| compound | space group | functional | remark | result |
|---|---|---|---|---|
| Sr3GeN | Pnma, orthorhombic | r2SCAN | - | cell volume V (Z = 4) 542.2 Å³; volume per atom 27.11 Å³ |
| HfNiBeB3 | Amm2, orthorhombic | r2SCAN | - | cell volume V (Z = 4) 218.9 Å³; volume per atom 9.120 Å³ |
| Ba2Ti2Nb3O9 | P4/mmm, tetragonal | r2SCAN | - | cell volume V (16 atoms) 206.7 Å³; volume per atom 12.92 Å³ |
| SrCuBi | P63/mmc | PBEsol | - | cell volume V (6 atoms) 160.3 Å³; volume per atom 26.71 Å³ |
| IrGe | Pnma, orthorhombic | r2SCAN | - | cell volume V 125.4 Å³; number of formula units Z 4 |
| EuNi9Si2 | I41/amd, tetragonal | r2SCAN | - | cell volume V 581.8 Å³; number of atoms in the cell 48 |
| HfSi3C2Ge2 | Cmm2, orthorhombic | r2SCAN | - | cell volume V 256.5 Å³; number of formula units Z 2 |
| MgSc2SnSi | Pmc21, orthorhombic | WC | - | cell volume V 205.2 Å³; number of atoms in the cell 10 |
| TeSe2 | P1 | r2SCAN+rVV10 | - | cell volume V (6 atoms) 183.2 Å³ |
| InAl2Ga2Sb3As2 | Cm | r2SCAN | - | cell volume V 550.4 Å³; number of formula units Z 2 |
| wadsleyite (Mg2SiO4) | Imma | r2SCAN | - | cell volume V 537.6 Å³; number of atoms in the cell 56 |
| Bi2InSbTe6 | R3m, rhombohedral | LDA | - | cell volume V (hexagonal axes, Z = 3) 956.0 Å³ |
| Y5BS4 | I4/m | r2SCAN+rVV10 | - | cell volume V 415.4 Å³; number of formula units Z 2 |
| NaPS3 | P21, monoclinic | HSE06 | - | cell volume V (Z = 2) 247.0 Å³; volume per atom 24.70 Å³ |
| VWO5 | I4mm | PBE | - | cell volume V 234.5 Å³; number of atoms in the cell 14 |
| Ru2AsS | Pmm2 | MACE-MPA-0 (machine-learned potential) | doubtful: it relaxed to a cell whose proportions differ from the given one's by over 8% | cell volume V (Z = 1) 60.83 Å³ |
| In2NP | P-4m2, tetragonal | PBEsol | - | cell volume V 80.08 Å³; number of formula units Z 1 |
| Na3Li2Br3Cl2 | I4/mmm, tetragonal | r2SCAN+rVV10 | - | cell volume V 475.0 Å³; number of formula units Z 2 |
| NiFe | C2/m, monoclinic | PBE | - | cell volume V 45.32 Å³; number of atoms in the cell 4 |
| Au3Sn2Sb2 | C2/m, monoclinic | r2SCAN+rVV10 | - | cell volume V 342.9 Å³; number of formula units Z 2 |
| CsGaO2 | Fd-3m, cubic | LDA | - | cell volume V 604.8 Å³; number of atoms in the cell 32; volume per atom 18.90 Å³ |
| SrGa2P2 | R-3m, rhombohedral | PBEsol | - | cell volume V (hexagonal axes, Z = 3) 328.7 Å³ |
| A15 V3Ge | Pm-3n, cubic | rSCAN | - | cell volume V 106.1 Å³; number of atoms in the cell 8 |
| ZnCu3O4 | Pm-3m, cubic | PBEsol | - | cell volume V 74.23 Å³; number of formula units Z 1 |
| GaBP2 | P3m1, trigonal | PBEsol | - | cell volume V 62.24 Å³; number of atoms in the cell 4 |
| wurtzite aluminum nitride | - | PBEsol+D3 | - | cell volume V (4 atoms) 41.66 Å³ |
| CaCu2Zn3 | P6/mmm | PBEsol | - | cell volume V (Z = 1) 94.68 Å³; volume per atom 15.78 Å³ |
| HfN2 | Pa-3 | r2SCAN | - | cell volume V (Z = 4) 133.7 Å³; volume per atom 11.14 Å³ |
| Ca2WO5 | C2 | r2SCAN | - | cell volume V (Z = 2) 240.4 Å³ |
| face-centered cubic silver | - | PBE | - | cell volume V (4 atoms) 71.29 Å³; volume per atom 17.82 Å³ |
| CuSi | Immm, orthorhombic | PBEsol+D3(BJ) | - | cell volume V (8 atoms) 106.4 Å³ |
| Ti2SSe3 | P-1, triclinic | r2SCAN+rVV10 | - | cell volume V (12 atoms) 264.8 Å³; volume per atom 22.07 Å³ |